We ran GGA-PBEsol on PbSn4S5 (R-3m) (-1.2% uniaxial strain along [0001]) and found that its energy relative to the unstrained cell is 0.594 meV/atom and its uniaxial stress, positive in tension is -0.625 GPa.
When CuFeIr₆ (P4/mmm) (-2.4% uniaxial strain along [110]) is calculated with PET-OMat-S (machine-learned potential), the energy relative to the unstrained cell is 10.18 meV/atom and the uniaxial stress, positive in tension is -10.42 GPa.